Simulation summary

BaMgO₂ in P4/nmm, tetragonal, Li(Mg) by r2SCAN with HSE06 band edges (remark: further charges may be stable) → number of singly occupied orbitals in the 0 charge state 1, number of singly occupied orbitals in the -1 charge state 0.00
barium hexachloroplatinate(IV) (BaPtCl₆) in C2/c, monoclinic, v(Cl), on the 8f position with (x, y, z) = (0.02, 0.19, 0.95) by r2SCAN+rVV10 with HSE06 band edges → number of singly occupied orbitals in the +1 charge state 0.00, number of singly occupied orbitals in the 0 charge state 1, number of singly occupied orbitals in the -1 charge state 0.00